First-principles data

* ScNi4Si (Cmmm, No. 65): r²SCAN total magnetic moment 0.00 μB per formula unit
* Li2MgGeS4 (I-4, No. 82): r²SCAN total spin moment per formula unit 0.00 μB